compound  space group  theory  remark  lattice thermal conductivity anisotropy ratio κ_max/κ_min at 300 K (BTE, r2SCAN)  κ_lat along the lowest-conductivity axis (T = 300 K, BTE, r²SCAN) [W/(m·K)]  orientationally averaged κ_lat at 300 K from r2SCAN [W/(m·K)]
K3LiIrO4  C2/c  Boltzmann equation in r2SCAN  without scattering by spins  2.09  1.05  1.56